DFT results

| Crystal | Symmetry | Functional | Result |
|---|---|---|---|
| TaCrMo2P4 | Pmm2 | r2SCAN | volume of the unit cell 114.0 Å³; number of formula units Z 1 |
| rhombohedral HfTi₂Se₆ | R-3 | rVV10 | volume of the conventional unit cell (hexagonal axes) 637.1 Å³; number of atoms in the cell 27 |
| Mg2VO4 | I41/amd | r²SCAN+U | unit cell volume 288.7 Å³; number of atoms in the cell 28 |
| orthorhombic Ta₃IrNi₂ | Pmma | PBE | conventional cell volume 180.5 Å³; number of formula units Z 2 |